{"compound": "monoclinic Rb3Ba2RhO6", "space_group": "C2/m, #12", "method": "r²SCAN shifted to the HSE06 gap", "refractive index at 589 nm (at 35° from a)": 1.50, "refractive index at 589 nm (at 44° from c)": 1.87, "refractive index at 589 nm (at 38° from b)": 2.14}
{"compound": "orthorhombic SmS2", "space_group": "Immm, #71", "method": "r2SCAN", "remark": "4f moments left out", "magnetic moment [μB/atom]": 0.00}